Simulation summary

crystal; symmetry; theory; result
Tl2BaWF8; P-1; r²SCAN+U; "electron effective mass m* along a direction tilted 29° from the reciprocal axis a* 11 m_0; effective mass of electrons at an angle of 13° to [1−11] 20 m_0"
HgFr2Te2; C2/m; r²SCAN+rVV10; "effective mass of electrons at an angle of 19° to [101] 0.22 m_0; effective mass of electrons along the crystallographic b axis 0.36 m_0; electron effective mass me* at 21° from c 0.47 m_0"
Sr3Th3PuN8; R-3m; r²SCAN; "mn* parallel to the (001) plane 4.5 m_0; electron m* (∥ c) 26 m_0"
CuSe3Br; Pmna; r²SCAN; "electron m* (∥ c) 0.53 m_0; electron effective mass along the a axis 0.88 m_0; effective mass of electrons along the crystallographic b axis 1.7 m_0"
Tl2Hg3S2; Cmmm; r²SCAN+rVV10; "electron m* (∥ c) 0.21 m_0; electron effective mass along the a axis 0.40 m_0; effective mass of electrons along the crystallographic b axis 2.1 m_0"
YbH6S4O16; P-1; r²SCAN+rVV10; "electron effective mass at 3° from the b axis 0.54 m_0; effective mass of electrons at an angle of 23° to [101] 0.55 m_0; effective mass of electrons at an angle of 5° to [10−1] 0.56 m_0"
AsSeS; P21; r²SCAN+rVV10; "electron effective mass perpendicular to the bc plane 0.69 m_0; electron m* (∥ c) 0.88 m_0; effective mass of electrons along the crystallographic b axis 1.2 m_0"
Ba8P3NCl4; R-3m; r²SCAN+rVV10; "mn* parallel to the (001) plane 0.57 m_0; electron m* (∥ c) 0.55 m_0"
C18H13BrN2O2; Pc; r²SCAN+rVV10; "electron effective mass perpendicular to the bc plane 1.6 m_0; effective mass of electrons along the crystallographic b axis 4.1 m_0; electron m* (∥ c) 10 m_0"
Cr4Bi3LaO12; Pm; r²SCAN+U; "effective mass of electrons along the crystallographic b axis 0.88 m_0; effective mass of electrons at an angle of 3° to [10−1] 1.4 m_0; effective mass of electrons at an angle of 4° to [101] 1.9 m_0"
BiRbO2; C2/c; r²SCAN; "effective mass of electrons along the crystallographic b axis 0.59 m_0; effective mass mn* for electrons 7° away from the a axis 0.62 m_0; electron effective mass at 7° from c* 2.0 m_0"
C12H11Cl2HgNO3; P-1; r²SCAN+rVV10; electron effective mass along the a axis 2.1 m_0
AuSb2H4F16; P-1; r²SCAN+rVV10; effective mass mn* for electrons 3° away from the a axis 11 m_0
MgSHCl; P63mc; r²SCAN+rVV10; "mn* parallel to the (001) plane 0.45 m_0; electron m* (∥ c) 0.42 m_0"
NpAc2Cs3S6; C2/m; r²SCAN+rVV10; "effective mass of electrons along the crystallographic b axis 0.50 m_0; effective mass mn* for electrons 6° away from the a axis 0.51 m_0; electron effective mass at 6° from c* 0.61 m_0"
ErSm3Tl4S8; R-3m; r²SCAN+rVV10; "mn* parallel to the (001) plane 0.80 m_0; electron m* (∥ c) 6.5 m_0"